## SnSe2/HfSe3 van der Waals heterostructure
r²SCAN+rVV10 with HSE06 band edges results
remark: this method failed a lab check: barrier for holes
valence-band edge of HfSe3 above that of SnSe2: 0.760 eV

## YAl7N8 (space group #8), point defect V_N, Wyckoff site 2a, x = 0.7, y = 0, z = 0.01
r²SCAN with HSE06 band edges results
remark: further charges may be stable
zero-phonon energy for electron capture at a centre of charge +2: 3.03 eV
Franck–Condon relaxation energy on electron trapping by the +2 charge state: 0.96 eV
mean energy of the phonons coupled to electron capture by a center of charge +2: 57 meV
Huang–Rhys factor S (lower bound, electron capture, q = +2): 16.8
classical NMP barrier (e⁻ capture, initial charge state +2): 1.12 eV
luminescence peak if a centre of charge +2 captures an electron radiatively: 2.08 eV

## MoSeTe/MoTe2 van der Waals heterostructure
HSE06 with r²SCAN's spin-orbit shift results
calculated band gap of MoTe2: 1.37 eV
calculated band gap of MoSeTe: 1.59 eV

## Zr4Ta2BiSb (space group #123), superlattice with 1/1 periodicity
DFT (PBEsol) results
volume: 20.8 Å^3/atom